Calculated properties

At the r2SCAN+rVV10 level, K₂PaUS₆ (P4/mmm) shows a valence-band hole effective mass within the ab plane of 0.57 m_0 and a c-axis hole effective mass of 0.74 m_0.
According to r2SCAN, CdGePSb (C2) has an a-axis length of 8.578 Å, a lattice constant b of 11.63 Å, a length of lattice vector c of 5.967 Å, a ρ_calc of 5.244 g cm⁻³ and a mean NN distance of 2.501 Å.
At the r2SCAN level, Hf4PdN2 (Cmcm) shows a density of states at the Fermi level with spin-orbit coupling of 0.46 per eV per atom.
At the HSE06 level, the point defect V_{O} in tetragonal perovskite PbTiO₃ (1b site (0.5, 0.5, 0.84)) (remark: further charges may be stable) shows a ZPL energy for hole capture by the +1 charge state of 2.38 eV, a Franck-Condon shift dFC for capture of a hole by a center of charge +1 of 1.11 eV, an avg. phonon energy (h⁺ capture at q = +1) of 85 meV, a lower-bound Huang-Rhys factor for capture of a hole by the defect with charge +1 of 13.1, a classical barrier for nonradiative hole capture in charge state +1 of 0.36 eV and an emission maximum assuming radiative hole capture by a center of charge +1 of 1.27 eV.
At the r2SCAN level, ScZrAs₂ (P4/mmm) shows a plasma energy ħω_p of 4.89 eV, a √⟨v_F²⟩ of 7.17 ×10⁵ m/s, a product of electrical resistivity ρ and carrier mean free path λ of 15.1 ×10⁻¹⁶ Ω m², a smallest intraband plasma frequency of 4.76 eV, a ħω_p (max) of 5.14 eV and a ρλ along the most favorable axis of 13.8 ×10⁻¹⁶ Ω m².
According to BEEF-vdW, Ca2CdZnSe4 (Amm2) has a strong optical absorption onset E_onset at 10 μm⁻¹ of 2.747 eV, a reflectance R at λ = 589 nm of 20.66 %, a n(589 nm) of 2.648, an optical constant k at λ = 589 nm of 0.204, a n(193 nm) of 1.502 and an optical constant k at λ = 193 nm of 1.490.
According to r2SCAN + spin-orbit coupling, holes in BaNb₂O₆ (Pmma) has a maximum power factor divided by relaxation time at 300 K of 17 ×10¹⁰ W/(m K² s), a maximum power factor divided by relaxation time at 600 K of 30 ×10¹⁰ W/(m K² s) and a maximum power factor divided by relaxation time at 900 K of 40 ×10¹⁰ W/(m K² s).
According to r2SCAN+rVV10, YbMn2Sb2 (P-3m1) has a number of 5d electrons per ytterbium atom in filled states of 1.8, a number of 4f electrons per ytterbium atom in filled states of 13.8, an occupied Yb 4f band center relative to the Fermi level of -0.30 eV, a number of 3d electrons per manganese atom in filled states of 5.5, an occupied Mn 3d band center relative to the Fermi level of -3.99 eV and a number of 5s electrons per antimony atom in filled states of 1.5.
According to r2SCAN+rVV10, P42/nmc ZrO2(001) on Pbca HfO2(010) has a work of separation per unit area of 3.76 J/m^2, a d_min (film–substrate) of 2.00 Å and an interfacial dipole of -0.00308 eV.
According to DD-RSH-CAM, Te vacancy in HgCd2Te2Se (Cmc21) (remark: further charges may be stable) has a (2+/0) charge transition level above the VBM of 0.82 eV and a (2+/0) charge transition level below the CBM of 0.52 eV.
According to HSE03, TiCuAl₄ (P3m1) has a D(E) averaged from about 0.2 eV below to about 0.2 eV above EF of 0.554 states/eV per atom.
According to r2SCAN, InAlWO₆ (P3̄1c) has a root-mean-square displacement of In along one axis at 298 K of 0.065 Å, a root-mean-square displacement of Al along one axis at 298 K of 0.065 Å, a root-mean-square displacement of W along one axis at 298 K of 0.056 Å and a root-mean-square displacement of O along one axis at 298 K of 0.071 Å.
According to r2SCAN+rVV10, Sr3Cu2Zn2Bi4 (P-3m1) has a distance between the nearest copper and bismuth atoms of 2.66 Å, a distance between the nearest zinc and bismuth atoms of 2.77 Å and a distance between the nearest strontium and bismuth atoms of 3.37 Å.
According to r2SCAN, La₂RhPt₃Sb₄ (P4̄m2) has a distance between the nearest platinum and antimony atoms of 2.61 Å, a distance between the nearest rhodium and antimony atoms of 2.67 Å and a distance between the nearest lanthanum and rhodium atoms of 3.41 Å.
At the HSE06 level, K2Sc2Bi2S (I4/mmm) shows a D(E) averaged from about 0.2 eV below to about 0.2 eV above EF of 0.113 states/eV per atom.
According to r2SCAN, Ba₆Ga₂Bi (Immm) has a shortest Ga–Ga distance of 2.60 Å, a distance between the nearest barium and gallium atoms of 3.33 Å and a distance between the nearest barium and bismuth atoms of 3.61 Å.
According to r2SCAN, Th₄Fe₁₃Sn₅ (P4/mbm) has a cell volume per atom of 19 Å³/atom.
At the HSE06 level, electrons trapped by the film itself in amorphous AlN (mean over sites) (remark: this method failed its lab check in oxides; a learned potential made the glass) shows a (0/1-) charge transition level above the VBM of 3.32 eV, a (0/1-) charge transition level below the CBM of 0.20 eV, a (1-/2-) charge transition level above the VBM of 3.10 eV, a (1-/2-) charge transition level below the CBM of 0.42 eV, a (0/2-) charge transition level above the VBM of 3.21 eV and a (0/2-) charge transition level below the CBM of 0.31 eV.
At the r2SCAN+rVV10 level, the cubic LaRh₂ (110)/rhombohedral RbHoS₂ (101̄1) interface shows a d_min (film–substrate) of 2.27 Å and an interfacial dipole of 1.41 eV.
According to r2SCAN+rVV10, the orthorhombic calcium titanate (010)/cubic lanthanum nitride (100) interface has a work of separation per unit area of 3.26 J/m^2, a d_min (film–substrate) of 2.05 Å and an interfacial dipole of 2.34 eV.
According to r2SCAN, Ca₂N (Fd3̄m) has a 3d-projected local density of states at the Fermi level per eV per calcium atom of 0.053 and a 2p-projected local density of states at the Fermi level per eV per nitrogen atom of 0.012.
At the r2SCAN + spin-orbit coupling level, RhGa₃ (P4₂/mnm) (remark: The undoped crystal's own electrons and holes change the coefficient by 10 μV/K or more up to 10²¹ per cm³ at 300 K, up to 10²¹ at 600 K and up to 10²¹ at 900 K, and the second set's often at heavier doping and lower temperature too. Those values, of which some even have their sign reversed, hang on the overlap, and on giving electrons and holes the same relaxation time. HSE06 gives these bands no gap) shows an undoped Seebeck coefficient α at 300 K (scattering rate ∝ DOS) of -31 μV/K, an undoped Seebeck coefficient α at 600 K (scattering rate ∝ DOS) of -41 μV/K and an undoped Seebeck coefficient α at 900 K (scattering rate ∝ DOS) of -44 μV/K.
At the r2SCAN + spin-orbit coupling level, Sn₂Sb₂Te₅ (P3̄m1) (remark: The undoped crystal's own electrons and holes change the coefficient by 10 μV/K or more up to 10¹⁸ per cm³ at 300 K, up to 10¹⁹ at 600 K and up to 10²⁰ at 900 K, and the second set's often at heavier doping and lower temperature too. Those values hang on the gap, and on giving electrons and holes the same relaxation time. r2SCAN usually makes a gap too narrow. HSE06 gives these bands a gap of 0.15 eV) shows an intrinsic conductivity normalised by the relaxation time τ at 300 K of 0.22 ×10¹⁸ per Ω m s, an intrinsic conductivity normalised by the relaxation time τ at 600 K of 1.8 ×10¹⁸ per Ω m s and an intrinsic conductivity normalised by the relaxation time τ at 900 K of 5.0 ×10¹⁸ per Ω m s.
According to r2SCAN+rVV10, the 2D heterostructure indium oxychloride/PtSSe has an adhesion energy of 10.4 meV/Å^2, an interlayer separation of 3.42 Å and an interfacial dipole of -0.0252 eV.